revPBE predicts that Cu3Au-type Pd₃Sn has a unit cell volume of 67.06 Å³, a number of formula units Z of 1 and a volume per atom of 16.76 Å³.

r2SCAN gives Y₃Au₂In₂ (space group No. 65) a unit cell volume of 341.2 Å³ and a number of atoms in the cell of 14.

r2SCAN+D4 gives ZnCN2 (space group I-42d) a unit cell volume (Z = 8) of 411.4 Å³.

PET-OMat-S (machine-learned potential) predicts that Mg₄As₂Te (space group No. 187) has a unit cell volume of 213.1 Å³ and a number of atoms in the cell of 7.

TM predicts that B2AsSb (space group P-4m2) has a unit cell volume (4 atoms) of 62.18 Å³ and a volume per atom of 15.54 Å³.

r2SCAN+D3(BJ) predicts that Ti₂SiSbTe₂ (space group No. 115) has a unit cell volume of 121.3 Å³, a number of atoms in the cell of 6 and a volume per atom of 20.22 Å³.

r2SCAN+rVV10 predicts that AgZn₂AlSe₄ (space group No. 121) has a unit cell volume (16 atoms) of 373.8 Å³.

PBEsol predicts that CsAu (space group Pm-3m) has a unit cell volume of 71.48 Å³, a number of formula units Z of 1 and a volume per atom of 35.74 Å³.

LDA predicts that CdS (space group No. 187) has a unit cell volume of 39.64 Å³, a number of formula units Z of 1 and a volume per atom of 19.82 Å³.

r2SCAN predicts that CaCu₂Zn (space group No. 194) has a unit cell volume (Z = 2) of 149.5 Å³.

PBE gives Zr4GaAlC2 (space group P-6m2) a unit cell volume of 138.2 Å³ and a number of formula units Z of 1.

MACE-MPA-0 (machine-learned potential) gives WMoP₂As₂ (space group No. 1) a unit cell volume of 95.29 Å³ and a number of formula units Z of 1.

r2SCAN+rVV10 gives K2Mo2O7 (space group P-1) a unit cell volume of 339.7 Å³ and a number of atoms in the cell of 22.

PET-OMat-S (machine-learned potential) predicts that CdZnSe₂ (space group No. 156) has a unit cell volume of 320.5 Å³ and a number of atoms in the cell of 12.

r2SCAN gives Fr₂CdH₄ (space group No. 139) a unit cell volume of 300.6 Å³ and a number of formula units Z of 2.

r2SCAN+rVV10 gives NbNBr₂ (space group No. 44) a unit cell volume of 192.4 Å³ and a number of formula units Z of 2.